FeMn₃S₆ (R3̄) by r2SCAN -> energy above hull 53 meV/atom, cohesive energy 4.00 eV/atom, states at Fermi level 0.31 per eV per atom, unenhanced Sommerfeld coefficient 7.4 mJ/(mol K²), density 3.88 g/cm³
Nb2CoRh5 (Amm2) by r2SCAN -> energy above hull 11 meV/atom, cohesive energy 6.08 eV/atom, states at Fermi level 0.55 per eV per atom, unenhanced Sommerfeld coefficient 10.32 mJ/(mol K²), density 11.11 g/cm³
Sr3MgIr8 (R3m) by r2SCAN -> energy above hull 89 meV/atom, cohesive energy 5.62 eV/atom, states at Fermi level 0.74 per eV per atom, unenhanced Sommerfeld coefficient 21.0 mJ/(mol K²), density 13.74 g/cm³, formation energy with spin-orbit coupling -0.286 eV/atom
Ti2Br5I (Amm2) by PBEsol+DMFT -> electronic heat capacity coefficient γ 37.640 mJ/(mol K²)
Au₅Mo (P6̄2m), ε_biax = +2% in the (0001) plane by PBEsol+DMFT -> electronic heat capacity coefficient γ 20.130 mJ/(mol K²)
CrTi₈Sb₂ (Immm) by r2SCAN -> energy above hull 85 meV/atom, cohesive energy 4.42 eV/atom, states at Fermi level 0.66 per eV per atom, unenhanced Sommerfeld coefficient 17.1 mJ/(mol K²), density 5.90 g/cm³, formation energy with spin-orbit coupling -0.236 eV/atom
Cr₂NiAg₂Se₆ (C2/m) by r2SCAN -> isochoric heat capacity (50 K) 101 J/(mol K), isochoric heat capacity (100 K) 188 J/(mol K), isochoric heat capacity (200 K) 245 J/(mol K), isochoric heat capacity (298 K) 261 J/(mol K), isochoric heat capacity (600 K) 271 J/(mol K), isochoric heat capacity (1000 K) 273 J/(mol K)
Sn₂CuNi (P3̄m1) by r2SCAN -> energy above hull 11 meV/atom, cohesive energy 3.88 eV/atom, states at Fermi level 0.37 per eV per atom, unenhanced Sommerfeld coefficient 3.52 mJ/(mol K²), density 8.43 g/cm³, formation energy with spin-orbit coupling -0.106 eV/atom
RuP (Pnma) by r2SCAN -> vibrational entropy (50 K) 4.2 J/(mol K), vibrational entropy (100 K) 14.4 J/(mol K), vibrational entropy (200 K) 35.0 J/(mol K), vibrational entropy (298 K) 51.4 J/(mol K), vibrational entropy (600 K) 83.8 J/(mol K), vibrational entropy (1000 K) 108.6 J/(mol K)
SnHfTi₂ (Cmcm) by PBEsol+DMFT -> electronic heat capacity coefficient γ 7.468 mJ/(mol K²)
FeWB (P6̄2m) by r2SCAN -> energy above hull 29 meV/atom, cohesive energy 6.56 eV/atom, states at Fermi level 0.36 per eV per atom, unenhanced Sommerfeld coefficient 2.55 mJ/(mol K²), density 13.31 g/cm³, formation energy with spin-orbit coupling -0.272 eV/atom
Au3F8 (P21/c) by r2SCAN+rVV10 -> vibrational entropy (50 K) 48 J/(mol K), vibrational entropy (100 K) 117 J/(mol K), vibrational entropy (200 K) 230 J/(mol K), vibrational entropy (298 K) 317 J/(mol K), vibrational entropy (600 K) 491 J/(mol K), vibrational entropy (1000 K) 626 J/(mol K)
Sn₂TiO₄ (P4₂/mbc) by r2SCAN, harmonic -> vibrational entropy at 298 K by r2SCAN 167.3 J/(mol K), highest phonon at Γ without the LO shift by r2SCAN 653 cm⁻¹, most imaginary phonon (negative, or 0 if there is none) by r2SCAN 0 cm⁻¹, lowest optical phonon at Γ (negative if imaginary) by r2SCAN 40 cm⁻¹, mean phonon frequency by r2SCAN 306 cm⁻¹, zero-point energy by r2SCAN 56.9 meV per atom
WOCl₄ (I4) by r2SCAN+rVV10 -> isochoric heat capacity (50 K) 43.2 J/(mol K), isochoric heat capacity (100 K) 79.2 J/(mol K), isochoric heat capacity (200 K) 115.8 J/(mol K), isochoric heat capacity (298 K) 129.6 J/(mol K), isochoric heat capacity (600 K) 143.4 J/(mol K), isochoric heat capacity (1000 K) 147.0 J/(mol K); vs measured: heat capacity 146.3 J/(mol K) (298 K)
SnBa₄P₄ (P4₂/nmc) by r2SCAN+rVV10 -> isochoric heat capacity (50 K) 96.3 J/(mol K), isochoric heat capacity (100 K) 162.0 J/(mol K), isochoric heat capacity (200 K) 202.5 J/(mol K), isochoric heat capacity (298 K) 214.2 J/(mol K), isochoric heat capacity (600 K) 221.4 J/(mol K), isochoric heat capacity (1000 K) 223.2 J/(mol K)
Ti₂GeAsTe₂ (P4̄m2) by PBEsol+DMFT -> electronic heat capacity coefficient γ 5.862 mJ/(mol K²)
Au₄Ag₅Mg (P1̄) by r2SCAN -> energy above hull 25 meV/atom, cohesive energy 3.14 eV/atom, states at Fermi level 0.26 per eV per atom, unenhanced Sommerfeld coefficient 6.2 mJ/(mol K²), density 12.93 g/cm³, formation energy with spin-orbit coupling -0.165 eV/atom
C14 Laves phase Li2Ca (P63/mmc) by r2SCAN -> energy above hull 0.0 meV/atom, cohesive energy 1.77 eV/atom, states at Fermi level 0.65 per eV per atom, unenhanced Sommerfeld coefficient 4.56 mJ/(mol K²), density 1.05 g/cm³
Cr₂PrB₆ (Immm) by r2SCAN -> energy above hull 27 meV/atom, states at Fermi level 0.33 per eV per atom, unenhanced Sommerfeld coefficient 6.93 mJ/(mol K²), density 5.94 g/cm³, net moment without 4f moments 0.00 μB per formula unit
MoSnS₃Te (P3m1), external pressure of 4 GPa by PBEsol+DMFT -> electronic heat capacity coefficient γ 6.318 mJ/(mol K²)
RuSi (R-3m) by PBEsol+DMFT -> electronic heat capacity coefficient γ 0.630 mJ/(mol K²)
Au3In2 with Pd on 6 of 12 Au sites and Sb on 4 of 8 In sites by r2SCAN -> volume change on forming from the elements -4.54 %, heat of formation -0.309 eV/atom, energy above competing phases 0.038 eV/atom
Ga₂CuPd₂La (Cmmm) by r2SCAN -> energy above hull 65 meV/atom, cohesive energy 4.28 eV/atom, states at Fermi level 0.64 per eV per atom, unenhanced Sommerfeld coefficient 9.00 mJ/(mol K²), density 8.64 g/cm³
Ti₃B₂O (C2/c) by PBEsol+DMFT -> electronic heat capacity coefficient γ 3.348 mJ/(mol K²)
VSc₂C₂ (C2/c) by PBEsol+DMFT -> electronic heat capacity coefficient γ 6.570 mJ/(mol K²)
Y₃VO₈H₃ (P2₁/m) by r2SCAN+U -> vibrational entropy (50 K) 10 J/(mol K), vibrational entropy (100 K) 51 J/(mol K), vibrational entropy (200 K) 153 J/(mol K), vibrational entropy (298 K) 244 J/(mol K), vibrational entropy (600 K) 448 J/(mol K), vibrational entropy (1000 K) 618 J/(mol K)
Cu₂K₂Cl₅ (Ima2) by r2SCAN+U+rVV10 -> energy above hull 17 meV/atom, states at Fermi level 0.29 per eV per atom, unenhanced Sommerfeld coefficient 6.03 mJ/(mol K²), density 2.88 g/cm³
δ2-MoN by PBEsol+DMFT -> electronic heat capacity coefficient γ 2.426 mJ/(mol K²)
Sc6AsN2S3 (C2/m) by r2SCAN -> energy above hull 106 meV/atom, cohesive energy 5.74 eV/atom, states at Fermi level 0.27 per eV per atom, unenhanced Sommerfeld coefficient 7.8 mJ/(mol K²), density 4.05 g/cm³
Cu₂AsF₆ (C2/c) by r2SCAN+U+rVV10 -> energy above hull 144 meV/atom, states at Fermi level 0.24 per eV per atom, unenhanced Sommerfeld coefficient 5.04 mJ/(mol K²), density 4.41 g/cm³
CuRu₄Nb₃ (I4/mmm) by r2SCAN -> energy above hull 0.0 meV/atom, cohesive energy 6.32 eV/atom, states at Fermi level 0.26 per eV per atom, unenhanced Sommerfeld coefficient 4.88 mJ/(mol K²), density 10.32 g/cm³
Sn₄Pd₁₅Fe (P4/mmm) by r2SCAN -> energy above hull 11 meV/atom, cohesive energy 4.38 eV/atom, states at Fermi level 0.39 per eV per atom, unenhanced Sommerfeld coefficient 18.4 mJ/(mol K²), density 11.25 g/cm³, formation energy with spin-orbit coupling -0.416 eV/atom